{"formula": "MgNi₂Cl₆", "sg": "C2/m", "xc": "rVV10", "conventional cell volume (18 atoms) [Å³]": 374.7}
{"formula": "Pb₄CdTe₅", "sg": "I4/m", "xc": "r2SCAN meta-GGA", "conventional cell volume [Å³]": 670.8, "number of formula units Z": 2}
{"formula": "Na₂Ca₁₁Mg₂₁Pt₂O₃₆", "sg": "Cm", "xc": "PBE0", "unit-cell volume [Å³]": 1567, "number of formula units Z": 2}
{"formula": "Ca₇MgIr₁₆O₄₈", "sg": "P1̄", "xc": "r2SCAN meta-GGA", "volume of the unit cell (Z = 1) [Å³]": 910.1}
{"formula": "Pd₂S", "sg": "Cmcm", "xc": "r2SCAN meta-GGA", "cell volume (12 atoms) [Å³]": 217.7}
{"formula": "L12 Pd₃Sn", "xc": "r²SCAN+rVV10", "unit cell volume [Å³]": 63.20, "number of atoms in the cell": 4}
{"formula": "TaNb₂", "sg": "Cmcm", "xc": "HSE06 hybrid DFT", "unit cell volume (12 atoms) [Å³]": 215.3}
{"formula": "cubic perovskite BaTiO₃", "xc": "rigid-ion Morse (force field)", "unit cell volume [Å³]": 64.12, "number of atoms in the cell": 5, "volume per atom [Å³]": 12.82}